First-principles data

r2SCAN predicts that Fe2Pd9Ag (P4/mmm) has an average atomic basin volume of iron from Bader analysis of 10.7 Å3, an average atomic basin volume of palladium from Bader analysis of 15.6 Å3 and an average atomic basin volume of silver from Bader analysis of 15.1 Å3.
r2SCAN gives WMo2Ni (I4/mmm, No. 139) a ρ_calc of 12.42 g/cm3, a mean nearest-neighbor separation of 2.692 Å, an a-axis length of 4.043 Å, a c-axis length of 7.109 Å and a ⟨d⟩ from the Mo site to its 12 NNs of 2.747 Å.
r2SCAN gives Sr3In6Sn5 (Pmmn, No. 59) a Sr 4d projected DOS at the Fermi level (states/eV per Sr atom) of 0.27, an In 5s projected DOS at the Fermi level (states/eV per In atom) of 0.12, an In 5p projected DOS at the Fermi level (states/eV per In atom) of 0.23, a Sn 5s projected DOS at the Fermi level (states/eV per Sn atom) of 0.066 and a Sn 5p projected DOS at the Fermi level (states/eV per Sn atom) of 0.27.
r2SCAN gives Mn7Ru (Im-3m, No. 229) (remark: doubtful) a bulk modulus B0 of 112 GPa.
r²SCAN+U predicts that Na3Fe3(PO4)4 (C2/c) has a maximum sphere-projected spin moment of 4.02 μ_B and a relative energy of the lowest-lying non-altermagnetic spin structure (lowest altermagnet taken as zero) of -4.2 meV per magnetic atom.
r²SCAN+U predicts that PbMnCr2O8 (C2/m, No. 12) has a magnitude of the Mn spin magnetic moment with spin-orbit coupling of 4.04 μ_B.
r²SCAN+rVV10 with HSE06 band edges gives Br vacancy in Mg2BrCl3 (R-3m) (remark: further charges may be stable) a (+/0) donor level above the valence band of 4.38 eV, a (+/0) donor level below the conduction band of 2.14 eV, a (0/−) acceptor level above the valence band of 5.00 eV and a (0/−) acceptor level below the conduction band of 1.52 eV.
HSE06 gives BaSnBr6 (C2/m, No. 12) a calculated energy band gap of 1.80 eV.
r²SCAN+U predicts that CsCrTiV2O8 (Cm, No. 8) has an atomic volume of 11.8 Å3/atom.
r²SCAN+rVV10 gives Ba4RhCuZn2 (P-6m2, No. 187) a real part of the relative permittivity at 633 nm of -5.0 and an imaginary part of the dielectric function at 633 nm of 11.
r2SCAN predicts that Cu2SnS3 (Cmc21) has an interband ε2 at 3 eV of 5.3 and an interband ε2 at 5 eV of 9.8.
r²SCAN+rVV10 gives amorphous Si50Al40Ti10 oxide (remark: a learned potential made the glass) a constant-volume specific heat (harmonic approximation, 500 K) of 0.965 J/g·K and a constant-volume specific heat (harmonic approximation, 600 K) of 1.02 J/g·K.
PBEsol gives PbO (plumbous oxide) (Fm-3m, No. 225) (fixed BaO cell) a bulk modulus B0 of 37 GPa. In experiments on unstrained PbO (massicot, Pbcm), the bulk modulus is 23 GPa (compression).
r2SCAN gives MgZnSiO4 (R-3, No. 148) a G-modulus of 36 GPa and an elastic modulus of 100 GPa.
r2SCAN gives CaLa7Sc8O24 (Pm, No. 6) an elastic constant C11 of 272 GPa, an elastic constant C12 of 110 GPa, an elastic constant C13 of 115 GPa, an elastic constant C22 of 259 GPa, an elastic constant C23 of 111 GPa and an elastic constant C33 of 264 GPa.
WC gives Ca2MgNAs (P4/mmm, No. 123) (fixed Ca2MgNSb cell) a calculated energy band gap of 0.00 eV.
r2SCAN predicts that a (101)-oriented SrZn5 surface (Pnma, No. 62) (top layer Sr, then Zn) has an isotropic part of the surface stress tensor (positive for tension) of 0.9 N/m.
r²SCAN+U predicts that BaV4O9 (P2/c) has a heat of formation of -2.67 eV/atom.
r²SCAN + SOC predicts that Zr2CoZn16 (R3m, No. 160) has a magnetization due to electron spin of 0.07 T.
r2SCAN gives CrPd4Cu (P4/mmm, No. 123) a G-modulus of 63.9 GPa, an elastic modulus of 170 GPa, a Poisson's coefficient ν of 0.33, a ρ_calc of 10.6 g/cm3, an inverse volume compressibility of 170 GPa and a universal anisotropy index (5G_V/GR + KV/KR − 6) of 1.1.
r2SCAN predicts that CaY4S7 (Cm) (remark: signs depend on the cell's orientation) has a Pockels tensor component r21 of 0.93 pm/V, a Pockels tensor component r31 of 0.55 pm/V, a Pockels tensor component r62 of 0.34 pm/V and a Pockels tensor component r42 of 0.15 pm/V.
r2SCAN gives InPuO4(OH)2 (P-1) a magnitude of the Pu spin magnetic moment with spin-orbit coupling of 0.93 μ_B.
r2SCAN predicts that IrVO5 (C2/c, No. 15) has a net magnetization of 0.00 μB per atom.
PBEsol predicts that Mo3RuIrPt (Amm2, No. 38) (uniaxial strain ∥ [001]: +2.4%) (remark: doubtful) has a strain energy Es of 8.848 meV/atom.